First-principles data

formula; symmetry; functional; remark; bulk modulus [GPa]
Sr2LuBiO6; C2/m; PBEsol; -; 131
rock-salt yttrium arsenide; Fm-3m; r2SCAN+rVV10; -; 84
MnCo3; R-3m; PBEsol; doubtful; 217
Sn5STe4; C2/m; PBEsol; -; 49
monoclinic SrMnNiGe2; C2; PET-OMat-S (machine-learned potential); -; 49
hexagonal SmAgPb; P63mc; r2SCAN; -; 70
rhombohedral SiP3H; R3; r2SCAN; -; 45
orthorhombic Ga3AlAs2Sb2; Pmm2; HSE06; -; 62